Simulation summary

Within GGA-PBEsol, PtCu₂Al (No. 216) is found to have a cell volume (Z = 4) of 207.5 Å³ and a volume per atom of 12.97 Å³.
CsRbHfBr₆ (No. 82) was studied in r²SCAN (remark: doubtful), where its unit cell volume (18 atoms) equals 640.9 Å³.
SnPbGe2 (R3m) was studied in LDA, where its cell volume V (hexagonal axes, Z = 3) equals 339.2 Å³.
SiGeS2Se2 (C2/m) was studied in r2SCAN+D3(BJ), where its volume of the unit cell equals 246.2 Å³ and its number of formula units Z equals 2.
ZrPbO₄ (No. 109) was studied in r²SCAN, where its conventional cell volume equals 324.3 Å³ and its number of atoms in the cell equals 24.
Within MACE-MPA-0 (machine-learned potential), BiSbSe₃ (No. 26) is found to have a cell volume (20 atoms) of 607.4 Å³ and a volume per atom of 30.37 Å³.
Within mBEEF, Ti₄BN₃ (No. 221) is found to have a unit cell volume of 78.66 Å³, a number of formula units Z of 1 and a volume per atom of 9.833 Å³.
Within PET-OMat-S (machine-learned potential), SrBiO₂Cl (No. 63) is found to have a unit cell volume (Z = 4) of 419.4 Å³.
Ti₂TaCr (No. 123) was studied in r²SCAN, where its unit cell volume equals 62.81 Å³ and its number of atoms in the cell equals 4.
NbTi₃O₈ (No. 25) was studied in GGA-PBE, where its conventional cell volume (Z = 1) equals 213.2 Å³ and its volume per atom equals 17.77 Å³.
HfCuSi (No. 62) was studied in r²SCAN, where its unit cell volume equals 179.8 Å³ and its number of atoms in the cell equals 12.
MgVSi₂O₆ (No. 15) was studied in r2SCAN+U, where its conventional cell volume equals 443.6 Å³ and its number of atoms in the cell equals 40.
Y₃CuAs₂O₂ (No. 62) was studied in r2SCAN+rVV10, where its conventional cell volume equals 587.5 Å³, its number of formula units Z equals 4 and its volume per atom equals 18.36 Å³.
Within r²SCAN, KCrOsO6 (P312) is found to have a unit cell volume (Z = 1) of 132.6 Å³.
Within r²SCAN, CsIO₃ (caesium iodate) (No. 160) is found to have a conventional cell volume (hexagonal axes) of 309.3 Å³ and a number of formula units Z of 3.
Within BEEF-vdW, Ba₂SeSI₂ (No. 5) is found to have a unit-cell volume (12 atoms) of 481.2 Å³ and a volume per atom of 40.10 Å³.
Within GGA-PBEsol, CdPbS2 (P-4m2) is found to have a volume of the conventional unit cell (4 atoms) of 117.2 Å³.
MgSc2TiO (P4/mmm) was studied in MACE-MPA-0 (machine-learned potential), where its cell volume V (5 atoms) equals 87.44 Å³.
Sc₃GaN₂ (No. 194) was studied in r2SCANh, where its unit cell volume equals 170.4 Å³ and its number of formula units Z equals 2.
Within r2SCAN+SOC, CuYTe₂ (No. 122) is found to have a unit cell volume (Z = 4) of 530.6 Å³.
Within GFN1-xTB (tight binding), ordered Sn₀.₃₇₅Si₀.₁₂₅Ge₀.₅ (No. 215) is found to have a unit cell volume of 213.3 Å³ and a number of atoms in the cell of 8.
YRhO₃ (No. 63) was studied in r²SCAN, where its volume of the conventional unit cell equals 223.0 Å³ and its number of atoms in the cell equals 20.
Ba₂SnTiO₆ (No. 38) was studied in PET-OMat-S (machine-learned potential), where its unit-cell volume equals 283.9 Å³, its number of atoms in the cell equals 20 and its volume per atom equals 14.20 Å³.
KNaTl2Cl4 (P2/m) was studied in MACE-MPA-0 (machine-learned potential), where its cell volume equals 253.7 Å³, its number of formula units Z equals 1 and its volume per atom equals 31.71 Å³.